Calculated properties

hexagonal Cu₃Sn intermetallic [P6₃/mmc]; r²SCAN+rVV10; volume of the unit cell (8 atoms): 110.9 Å³
orthorhombic cesium strontium chloride [Pnma]; r²SCAN+rVV10; volume of the unit cell (20 atoms): 693.2 Å³; volume per atom: 34.66 Å³
orthorhombic H₂Mg₂SiO₅ [Imm2]; r2SCAN meta-GGA; volume of the unit cell (Z = 4): 460.1 Å³
tetragonal calcium zirconium titanium oxide Ca₂ZrTiO₆ [P4mm]; DFT (PBE); volume of the unit cell: 137.4 Å³; number of formula units Z: 1; volume per atom: 13.74 Å³
rhombohedral GaSbO₃ [R3m]; DFT (PBEsol); volume of the unit cell (hexagonal axes, 15 atoms): 186.8 Å³
tetragonal neodymium rhodium arsenide NdRh₂As₂ [P4/nmm]; DFT (PBE); volume of the unit cell (Z = 2): 185.1 Å³
monoclinic Cs₄Ni₃O₅(O₂) [C2/m]; r²SCAN+U; volume of the unit cell (56 atoms): 1286 Å³
trigonal barium strontium titanium oxide Ba₂SrTi₃O₉ [P3m1]; DFT (PBE); volume of the unit cell: 196.8 Å³; number of formula units Z: 1
orthorhombic barium gallate [Ama2]; r²SCAN+D4; volume of the unit cell (28 atoms): 437.5 Å³
orthorhombic ruthenium diboride [Fddd]; PET-OMAD-S (machine-learned potential); volume of the unit cell: 210.1 Å³; number of formula units Z: 8
orthorhombic scandium aluminum nitride Sc₂AlN₃ [Immm]; r2SCAN meta-GGA; volume of the unit cell (Z = 2): 125.7 Å³
monoclinic Ca₂ZnSn intermetallic [P2₁/m]; r2SCAN meta-GGA; volume of the unit cell: 222.2 Å³; number of formula units Z: 2
rhombohedral Y₅SeP₄ [R3̄m]; DFT (PBEsol); volume of the unit cell (hexagonal axes, Z = 3): 667.3 Å³
tetragonal gold bismuth zirconium oxide AuBiZr₂O₆ [P4/mmm]; MACE-MPA-0 (machine-learned potential); volume of the unit cell (10 atoms): 142.7 Å³
tetragonal Hf₂SnBi₃ intermetallic [P4̄m2]; HSE06 hybrid DFT; volume of the unit cell: 153.4 Å³; number of atoms in the cell: 6
trigonal Sn₂SSe₃ [P3̄m1]; PBE+D3(BJ) (remark: doubtful: it relaxed to a cell whose proportions differ from the given one's by over 8%); volume of the unit cell: 284.3 Å³; number of formula units Z: 2
monoclinic MnAg₂ intermetallic [C2/m]; optPBE-vdW; volume of the unit cell (12 atoms): 204.2 Å³
Ag4AsSe4Cl [I-4]; r2SCAN meta-GGA; volume of the unit cell (20 atoms): 490.6 Å³
CdSe [P42/mnm]; DFT (PBEsol); volume of the unit cell (Z = 4): 237.0 Å³
monoclinic La₄B₄ICl₄ [C2/m]; r²SCAN+rVV10; volume of the unit cell (26 atoms): 602.2 Å³; volume per atom: 23.16 Å³
tetragonal TaW₂ intermetallic [I4/mmm]; DFT-LDA; volume of the unit cell: 95.37 Å³; number of formula units Z: 2
monoclinic C₂₈H₁₆N₂ [C2/c]; r²SCAN+D3(BJ)-ATM; volume of the unit cell (Z = 4): 1852 Å³
Sb2Te2Se [R3m]; HSE06+D3; volume of the unit cell (hexagonal axes, Z = 3): 435.3 Å³; volume per atom: 29.02 Å³
monoclinic CsKSnSe₂S [C2/m]; r²SCAN+rVV10; volume of the unit cell (Z = 4): 837.1 Å³